First-principles data

Formula	Symmetry	Method	Result
C3H7O2N	No. 2	r²SCAN+rVV10	hole mass (at 6° from [111]) 9.2 m_e; hole mass (at 16° from [11−1]) 12 m_e; hole mass (at 26° from [1−10]) 26 m_e
Gd2ZnO4	No. 12	r2SCAN meta-GGA	hole mass (along a) 1.4 m_e; hole mass (along b) 3.1 m_e; hole mass (normal to the ab plane) 16 m_e
C15H11BrO	No. 2	r²SCAN+rVV10	hole mass (at 8° from b) 3.1 m_e; hole mass (at 19° from the normal to the bc plane) 19 m_e; hole mass (at 19° from the normal to the ab plane) 27 m_e
BaHfSeS2	No. 123	r²SCAN+rVV10	hole mass (in the ab plane) 0.61 m_e; hole mass (along c) 2.5 m_e
Ag2SbBr5	No. 8	r²SCAN+rVV10	hole mass (at 26° from the normal to the ab plane) 1.0 m_e; hole mass (along b) 3.5 m_e; hole mass (at 7° from [10−1]) 8.0 m_e
C4H4Li2O6	No. 14	r²SCAN+rVV10	hole mass (at 24° from [101]) 2.1 m_e; hole mass (along b) 2.6 m_e; hole mass (at 7° from [10−1]) 33 m_e
RbCaAsO4	No. 63	r2SCAN meta-GGA	hole mass (along c) 1.1 m_e; hole mass (along b) 19 m_e
AgNi(SO4)2	No. 12	r²SCAN+U	hole mass (along b) 1.1 m_e; hole mass (at 13° from the normal to the ab plane) 1.6 m_e; hole mass (at 13° from a) 2.2 m_e
Na3Tl3PdO8	No. 166	r2SCAN meta-GGA	hole mass (in the ab plane) 1.4 m_e
Cu4ZrTe4	No. 121	r²SCAN+rVV10	hole mass (in the ab plane) 0.79 m_e; hole mass (along c) 1.4 m_e
Ca7SeCl12	No. 148	r²SCAN+rVV10	hole mass (in the ab plane) 3.6 m_e; hole mass (along c) 9.7 m_e
MgNiP2O7	No. 2	r²SCAN+U	hole mass (at 19° from a) 12 m_e; hole mass (at 15° from [01−1]) 20 m_e; hole mass (at 7° from [1−1−1]) 47 m_e
TlMn2Br6	No. 162	r²SCAN+U+rVV10	hole mass (in the ab plane) 1.1 m_e
Ca2CdAs2	Cmc21	r²SCAN+rVV10	hole mass (along a) 0.28 m_e; hole mass (along b) 0.75 m_e; hole mass (along c) 1.1 m_e
KPrO2	No. 166	r2SCAN meta-GGA	hole mass (in the ab plane) 2.2 m_e; hole mass (along c) 7.5 m_e
LiBC	No. 194	r2SCAN meta-GGA	hole mass (in the ab plane) 0.43 m_e; hole mass (along c) 16 m_e